Simulation summary

1. Na3Mn6O13 in C2/m, #12: PBE+U cell volume 500.7 Å³, number of formula units Z 2, volume per atom 11.38 Å³
2. TaSiC2 in P63mc, #186: BEEF-vdW cell volume 99.36 Å³, number of formula units Z 2
3. Lu2Hf2O7 in C2/m, #12: r²SCAN cell volume (22 atoms) 343.2 Å³, volume per atom 15.60 Å³
4. Fe2CoPd2Ni in P4mm, #99: r2SCAN+rVV10 cell volume (6 atoms) 75.49 Å³
5. GaAl3N4 in Cc: PBEsol cell volume (32 atoms) 342.0 Å³, volume per atom 10.69 Å³
6. Tl2AuInCl6 in P-3m1: PBE cell volume (Z = 1) 314.3 Å³
7. RbScPo2 in R-3m, #166: r2SCAN+rVV10 cell volume (hexagonal axes) 433.3 Å³, number of formula units Z 3
8. CaCdPF in P4/nmm, #129: r²SCAN cell volume (Z = 2) 147.5 Å³, volume per atom 18.44 Å³
9. Be2Si2P3Sb in C2, #5: PET-OMAD-S (machine-learned potential) cell volume 289.4 Å³, number of formula units Z 2
10. TaNi6Cd in P4/mmm: SevenNet-l3i5 (machine-learned potential) cell volume 100.4 Å³, number of formula units Z 1, volume per atom 12.55 Å³
11. Al4Se3S in P3m1: LDA cell volume (16 atoms) 373.6 Å³, volume per atom 23.35 Å³
12. CaSrZr2O6 in P4/mmm, #123: PET-OMat-S (machine-learned potential) cell volume 143.5 Å³, number of formula units Z 1, volume per atom 14.35 Å³
13. Nb8FeSi3 in P422: r²SCAN cell volume 194.6 Å³, number of atoms in the cell 12
14. InAlO3 in R3m, #160: LDA cell volume (hexagonal axes) 159.0 Å³, number of formula units Z 3, volume per atom 10.60 Å³
15. CuAg2PCl6 in R3, #146: rev-vdW-DF2 cell volume (hexagonal axes) 938.4 Å³, number of formula units Z 3
16. PtCu in P63/mmc, #194: EAM (force field) cell volume (Z = 2) 51.42 Å³